- Ir₂UGe₂ (I4/mmm), Pt incorporated on the Ir sublattice, 1 out of 10: BEEF-vdW (remark: not the ground state) DOS within ~0.4 eV of E_F 1.316 states/eV per atom, spin polarization near the Fermi level 63.36 %, total magnetic moment per cell 12.87 μB, largest single-site spin moment (m_max) 2.326 μB